First-principles data

RhNiMnTa (I-4m2, #119) | DFT-HSE06 (remark: doubtful: it relaxed to a cell whose proportions differ from the given one's by over 8%) | unit cell volume 113.6 Å³ | number of atoms in the cell 8
MnS2 (Pa-3) | LAK (remark: doubtful) | conventional cell volume 237.0 Å³ | number of formula units Z 4 | volume per atom 19.75 Å³
CsTiBr3 (Cmcm) | r2SCAN+rVV10 | cell volume 625.4 Å³ | number of atoms in the cell 20
bismuth scandate (BiScO₃) (Pm-3m, #221) | LAK | unit cell volume (5 atoms) 68.35 Å³
InLa₂Ge₂ (P4/mbm, #127) | DFT-r2SCAN | unit cell volume 265.6 Å³ | number of atoms in the cell 10
CoAg (P4/mmm, #123) | SevenNet-l3i5 (machine-learned potential) | cell volume V (Z = 1) 29.38 Å³
AlAu₅Cd (P4/mmm, #123) | DFT-r2SCAN | cell volume 127.3 Å³ | number of formula units Z 1 | volume per atom 18.19 Å³
Al₇Ag₁₂Sc₂ (P-3, #147) | DFT-r2SCAN | cell volume 360.4 Å³ | number of formula units Z 1